| Compound | Symmetry | System | Method | Result |
|---|---|---|---|---|
| Hf2MoPt | #225 | point defect Ag(Pt), sublattice concentration 1/8 | vdW-DF3-opt1 | DOS within ~0.4 eV of EF 0.470 states/eV per atom |
| Co2LaMg | #51 | double counting: fixed, bands: pbesol, kelvin: 600 | PBEsol+DMFT at 600 K with a fixed double counting, paramagnetic | DMFT spectral gap in the paramagnetic state 0.0 eV; DMFT mass enhancement 2.20; Sommerfeld coefficient γ per formula unit from DMFT 62.8 mJ/(mol K²); largest PM-state long-lived site magnetic moment along one axis calculated with DMFT 0.83 Bohr magnetons; maximum DMFT instantaneous local moment √⟨m_z²⟩ 1.60 Bohr magnetons |
| ordered PbSe0.25S0.75 | #65 | - | r2SCAN+rVV10 | computed minimum direct band gap 0.51 eV; computed energy gap including spin-orbit interaction 0.00 eV |
| NiPd14Sb | Amm2 | - | r2SCAN | magnitude of the Ni spin magnetic moment with spin-orbit coupling 1.07 Bohr magnetons; net spin magnetisation including spin-orbit coupling 3.33 μB per formula unit |
| Mg2RuCd | Imm2 | - | PBEsol | lowest ω_opt(Γ) (< 0 if imaginary) 93.52 cm^-1; electron-phonon coupling constant λ 0.286; electronic mean free path at T = 300 K 8.447 nm |
| Au3Bi4Pr3 | #220 | - | r2SCAN+rVV10 | average Bader charge of Pr 1.61 e; average Bader charge of Au -1.09 e; average Bader charge of Bi -0.39 e |
| Ca2Cu2Ni15 | #166 | - | r2SCAN | spontaneous magnetization 0.42 T; spin polarization at the Fermi level -68 % |
| Ca5LaZn6 | #65 | - | r2SCAN | shortest Ca–Zn bond length 3.14 Å; shortest La–Zn bond length 3.16 Å |
| Mo2N3V4 | #5 | - | HSE06 | lowest ω_opt(Γ) (< 0 if imaginary) 148.9 cm^-1 |
| CdZn2S3 | Cc | - | r2SCAN+U, scaled to measurement | photoluminescence (PL) emission energy of divalent manganese from r2SCAN with a Hubbard U correction 2.21 eV |
| In2AlTeSe2 | Cm | - | HSE06+D3 | density 4.917 g/cm^3; average nearest-neighbor distance ⟨dNN⟩ 2.614 Å; lattice parameter a 20.96 Å; unit-cell parameter b 4.026 Å; c 9.004 Å; β (conventional cell) 105.4 deg |
| NiRuY2Zn | #44 | - | MACE-MPA-0 (machine-learned potential) | atomic volume 20 Å3/atom |